Calculated properties

Calculations on LaYTl₂Te₄ (space group P2/m) with vdW-DF-cx yield a calculated energy band gap of 0.78 eV.

Calculations on Sr₂PdZrO₆ (space group P2₁/c) with HSE06 yield a calculated energy band gap of 2.96 eV.

With r2SCAN, we obtain for NiPd₄AlAs (space group P4/mmm) a calculated energy band gap of 0.00 eV.

Calculations on Cd₅S₂Se₃ (space group R3̄m) with HISS yield a calculated energy band gap of 0.87 eV.

With HSE06, we obtain for Ag₃ClF₃ (space group P1̄) a calculated energy band gap of 1.15 eV.

With r2SCAN, we obtain for CaNi₃ZnAl (space group P6̄2m) a calculated energy band gap of 0.00 eV.

Calculations on C₁₅H₁₇N₅O (space group P1̄) with HSE06 yield a calculated energy band gap of 2.95 eV.

With HSE06, we obtain for AgGeF₅ (space group C2/c) a calculated energy band gap of 4.12 eV.

With HSE06, we obtain for GeSb₂S₄ (space group R3̄m) (-3% biaxial strain in the (0001) plane, other dimensions held) a calculated energy band gap of 0.59 eV.

With HSE06, we obtain for In₃AlP₃Sb (space group Cm) a calculated energy band gap of 0.75 eV.

Calculations on NdNi₂SbO₆ (space group C2/m) with r2SCAN+U+rVV10 (remark: 4f levels left out) yield a calculated energy band gap of 3.20 eV.

With DD-r2SCANH, we obtain for AlPOTeSe₂ (space group P1) a calculated energy band gap of 2.70 eV.

With HSE06, we obtain for CeHTe (space group P6₃/mmc) a calculated energy band gap of 2.58 eV.

With HSE06, we obtain for ReSi₁₈N₃₀H₁₁ (space group P1) a calculated energy band gap of 3.84 eV.

With HSE06, we obtain for Ta₄Ru₂NiPdSn₄ (space group I4̄) a calculated energy band gap of 0.86 eV.

Calculations on TlCuCd2Sb2Se4S2 (space group I-4) with r2SCAN yield a calculated energy band gap of 1.20 eV.

Calculations on ScNbIr₂Sb₂ (space group Pmn2₁) with GW (G0W0@r2SCAN) yield a calculated energy band gap of 0.72 eV.

Calculations on Mg2Zn2Te3Se (space group P-4m2) with HSE06 yield a calculated energy band gap of 2.34 eV.

Calculations on SrNdAl₃O₇ (space group Cmm2) with HSE06 (remark: 4f levels left out) yield a calculated energy band gap of 5.97 eV.

Calculations on NaTl₃Be₂Cl₈ (space group P3̄m1) with HSE06 yield a calculated energy band gap of 5.29 eV.

Calculations on Ca2IrO4 (space group Cmce) (at 8 GPa) with HSE06 yield a calculated energy band gap of 0.00 eV.

Calculations on ZrMo2O8 (space group C2/m) with HSE06 yield a calculated energy band gap of 4.28 eV.

With HSE06, we obtain for SrSi₂O₅ (space group Cmce) a calculated energy band gap of 6.23 eV.

With HSE06, we obtain for HfTiTl₄Al₆ (space group I4̄2m) a calculated energy band gap of 0.00 eV.